DFT results

1. Cs2KHfOF5 (space group I4mm): r2SCAN first-neighbor distance r(Hf–O) 1.87 Å, first-neighbor distance r(Hf–F) 2.05 Å, first-neighbor distance r(K–F) 2.58 Å, first-neighbor distance r(Cs–F) 3.22 Å
2. Ta3Ru4Ge (space group Pmmm): r2SCAN first-neighbor distance r(Ru–Ge) 2.68 Å, first-neighbor distance r(Ta–Ru) 2.69 Å
3. CuBe2GaSe4 (space group I-4), (110) surface: r²SCAN+rVV10 surface formation energy 1.04 J/m2
4. ZnSi3ON4 (space group C2/m): r2SCAN D_calc 3.65 g/cc, energy above the lowest-energy combination of other phases 86 meV atom⁻¹, cohesive energy per atom 5.52 eV atom⁻¹
5. LiCa2PSe (space group P4/mmm), -1.5% biaxial strain in the (001) plane: LAK calculated band-gap energy 2.00 eV
6. FrEuF3 (space group Pm-3m): r2SCAN magnitude of the Eu spin magnetic moment with spin-orbit coupling 6.68 μ_B, spin contribution to the total magnetic moment with SOC 6.97 μB per formula unit
7. Ba2Sn3O8 (space group C2/m): r2SCAN hole effective mass along b 1.5 m_0, c-axis hole mass mh,c 2.6 m_0, effective mass of holes normal to the (100) plane 17 m_0
8. HfTiAuCu (space group P4mm): PBEsol N(E) within ~0.2 eV of EF 0.547 states/eV per atom, average vF 4.148 10⁵ m/s
9. Pnma Co2Si(001) on Pbcn BiVO4(010): r²SCAN+rVV10 shortest distance across the interface 1.72 Å, potential step due to the interface dipole -0.701 eV
10. Ca5Pd24Ag3 (space group Cmm2): r2SCAN energy above the lowest-energy combination of other phases 50 meV atom⁻¹, density of states at the Fermi level 0.95 per eV per atom
11. YScN2 (space group P4/mmm), 1/1 SL: PET-OMat-S (machine-learned potential) cell volume per atom 13.2 Å3/atom
12. TiCuSn (space group P63/mmc), Sn-119 Mossbauer data: r2SCAN isomer shift at Sn nuclei (CaSnO3 or SnO2 standard) 1.54 mm/s, nuclear quadrupole splitting of Sn -0.88 mm/s, main component Vzz of the EFG tensor at Sn 10.7 ×10²¹ V/m², η of the EFG at Sn 0.01
13. PdSnSe (space group P213): r2SCAN mean atoms-in-molecules (AIM) charge on Pd -0.31 e, mean atoms-in-molecules (AIM) charge on Sn 0.87 e, mean atoms-in-molecules (AIM) charge on Se -0.56 e
14. Cs3Pm2TbSe6 (space group C2/m): r²SCAN+rVV10 shifted to the HSE06 gap n(589 nm, E ⊥ ab) 2.36, refractive index nb at 589 nm 2.48, index of refraction along a at a wavelength of 589 nm 2.48
15. Zn4SnTe4Se (space group Cm): r2SCAN formation energy from the elements -0.47 eV atom⁻¹
16. Pa2O2Cl5 (space group Cmmm): r²SCAN+rVV10 net magnetization 0.00 μB/atom
17. CuPt-ordered GaAlAs2(11-20) surface: r2SCAN surface ionization energy 5.39 eV
18. Ba6AuN3 (space group P21/m): r²SCAN+rVV10 DOS at the Fermi level 0.33 per eV per atom
19. Hf2Ni on O-terminated diamond(001): r2SCAN interfacial energy -5.86 J/m2
20. Y4Se5S (space group C2/m): r²SCAN+rVV10 cell volume per atom 27.8 Å3/atom
21. KSmS2(10-14) surface (space group R-3m), terminated by S over KSm, from the bulk band edges: r²SCAN+rVV10 (remark: 4f levels left out) surface ionization energy 5.13 eV
22. Li2MgIn (space group Fm-3m): r2SCAN Im ε_inter at ħω = 0.5 eV 27, Im ε_inter at ħω = 0.75 eV 19, Im ε_inter at ħω = 1 eV 5.8, Im ε_inter at ħω = 1.25 eV 8.2, Im ε_inter at ħω = 1.5 eV 14, Im ε_inter at ħω = 2 eV 29
23. SrYAgSe3 (space group C2/m): r²SCAN+rVV10 energy above the ground-state hull 11 meV atom⁻¹, cohesive energy per atom 4.68 eV atom⁻¹, D_calc 5.59 g/cc
24. Mg3Cd2O5 (space group P21/m): r2SCAN cell volume per atom 11.2 Å3/atom